formula; space group; method; remark; result
Co₂Te₃; R3̄, rhombohedral; PBEsol; -; cell volume (hexagonal axes, Z = 6) 590.1 Å³
Pb2ZrSnO6; I4mm; PBEsol; -; "unit cell volume 281.1 Å³; number of atoms in the cell 20"
L12 Cu₃Pd; Pm3̄m, cubic; PET-OMat-S (machine-learned potential); -; "unit cell volume 51.07 Å³; number of atoms in the cell 4"
Al₃CuNb₃Si₂; P6̄2m, hexagonal; r2SCAN; -; unit-cell volume (9 atoms) 133.3 Å³
B₄MoTi₃; Pm, monoclinic; r2SCAN; -; "volume of the unit cell 83.36 Å³; number of formula units Z 1"
Se₃Sn₄Te₅Zn₄; Cmm2, orthorhombic; rev-vdW-DF2; -; "unit cell volume 948.1 Å³; number of formula units Z 2"
LaFeGeH; P4/nmm; r2SCAN; -; "unit cell volume 136.8 Å³; number of formula units Z 2"
Pb2TiSnO6; P4/mmm; SevenNet-l3i5 (machine-learned potential); -; "cell volume V 132.9 Å³; number of atoms in the cell 10; volume per atom 13.29 Å³"
AlNi₂Zr; P6₃/mmc, hexagonal; LDA; -; "unit cell volume (8 atoms) 111.2 Å³; volume per atom 13.90 Å³"
GaGeRu₂; Fm3̄m, cubic; r2SCAN; -; "unit-cell volume 215.7 Å³; number of atoms in the cell 16; volume per atom 13.48 Å³"
Hf₃Mg₂Se₈; P2₁3, cubic; r²SCAN+rVV10; -; cell volume (52 atoms) 1315 Å³
Ba3NiTa2O9; P-3m1; revPBE; -; "unit cell volume 212.2 Å³; number of atoms in the cell 15"
O₇V₃; C2/c, monoclinic; r²SCAN+U; -; "volume of the unit cell 1469 Å³; number of atoms in the cell 120; volume per atom 12.24 Å³"
CuGa5Se8; P-42m; PBEsol; -; "conventional cell volume 328.0 Å³; number of atoms in the cell 14; volume per atom 23.43 Å³"
AlB₃N₄; P4̄3m, cubic; r2SCAN; -; conventional cell volume (Z = 1) 55.89 Å³
B₃Ir; P6̄m2, hexagonal; r²SCAN+SOC; -; "unit cell volume 34.01 Å³; number of atoms in the cell 4"
Bi2Al2Cr2O9; Pbam; r2SCAN; -; unit cell volume (30 atoms) 377.1 Å³
GeNi₆Pt₂Si₇; Pm, monoclinic; r2SCAN; -; "volume of the conventional unit cell 206.3 Å³; number of atoms in the cell 16"
AgRh₂Y₃; P4/mmm, tetragonal; r2SCAN; -; "cell volume 127.5 Å³; number of atoms in the cell 6"
CsBaFe4As4; Cmmm; r2SCAN; -; "cell volume V 451.0 Å³; number of atoms in the cell 20"
HSY; P6̄m2, hexagonal; SevenNet-l3i5 (machine-learned potential); -; "volume of the unit cell (Z = 1) 45.88 Å³; volume per atom 15.29 Å³"
RhW₃; Fm3̄m, cubic; r2SCAN; -; unit cell volume (16 atoms) 248.0 Å³
HfIn₆Sc₄Ti; I4/mmm, tetragonal; HSE06; doubtful; "unit cell volume 520.6 Å³; number of formula units Z 2"
GaPd₃; Pnma, orthorhombic; PBE; -; unit cell volume (16 atoms) 243.2 Å³
BrCl₃GeNa₂; Amm2, orthorhombic; r2SCAN; -; "cell volume V 363.4 Å³; number of atoms in the cell 14"
Au₂BaS₃SeSn; P1, triclinic; HSE06; -; cell volume V (Z = 1) 224.6 Å³
O₃Se; R3̄c, rhombohedral; r2SCAN; -; "unit cell volume (hexagonal axes) 228.5 Å³; number of atoms in the cell 24"
CoF₄Na; Cmmm, orthorhombic; PBEsol+U; -; "cell volume (12 atoms) 153.2 Å³; volume per atom 12.77 Å³"
Co₈CuY₃; R3m, rhombohedral; r2SCAN; -; cell volume V (hexagonal axes, 36 atoms) 525.6 Å³
BaZnSn; P63/mmc; PBEsol; -; volume of the conventional unit cell (Z = 2) 182.6 Å³
BaMg2Si2; I4/mmm; r2SCAN; -; unit-cell volume (Z = 2) 238.5 Å³
C; Fmmm, orthorhombic; rev-vdW-DF2; -; "cell volume V (8 atoms) 70.28 Å³; volume per atom 8.785 Å³"